Simulation summary

r2SCAN predicts that orthorhombic Fe5Mn3 [Cmmm] (remark: not an altermagnet) has a maximum spin polarization of the current over all directions of 0.00 %, a maximum altermagnetic spin splitting of 0.00 eV and an average altermagnetic (AM) splitting of opposite-spin bands of 0.000 eV.